Formula  Space group  Theory  Remark  Area-weighted mean surface energy from the Wulff construction [J/m2]  Area fraction of the dominant facet family in the Wulff shape [%]  Equilibrium crystal shape (ECS) flatness  Elongation of the crystal's equilibrium form  Wulff crystal sphericity  Formation energy of a 5 nm nanoparticle [eV/atom]
MoTaTe4  #31  r2SCAN+D4  -  0.38  57  2.88  1.03  0.76  -0.267
Ge24K2Li4P24Sr  #83  r2SCAN+rVV10  with most of the surface rearranged  0.47  55  1  2.71  0.82  -0.104
AlIn2Pt2  #164  r2SCAN  -  1.13  30  1.06  1  0.95  -0.569
NdPd3Si2  #74  r2SCAN  -  1.24  28.6  1.09  1  0.95  -0.665